DFT (LDA) run on BaCuSn2 [R-3m] finished: volume of the conventional unit cell (hexagonal axes, 12 atoms) = 314.4 Å³, volume per atom = 26.20 Å³
DFT (r2SCAN) run on CsMg4B3N6 [Immm] finished: volume of the conventional unit cell = 418.3 Å³, number of formula units Z = 2
SOGGA run on BaIrRhO6 [P-31m] finished: volume of the conventional unit cell = 262.7 Å³, number of formula units Z = 2, volume per atom = 14.59 Å³
MS1 run on BaAg3Ga [I4mm] finished: volume of the conventional unit cell = 239.3 Å³, number of atoms in the cell = 10